Calculated properties

Formula & Space group & Method & Unit-cell volume (Z = 1) [Å³] \\
\hline
Ge4Si3C & P3m1 & PET-MAD-S 1.6 (machine-learned potential) & 150.4 \\